Simulation summary

At the DFT (PBE) level, TiFe3 in P4/mmm (remark: doubtful) shows a net moment per formula unit of 5.08 μB.

At the DFT (PBEsol) level, CsCo4P3 in P4mm, no. 99 shows a magnetic moment of 0.00 μB per formula unit.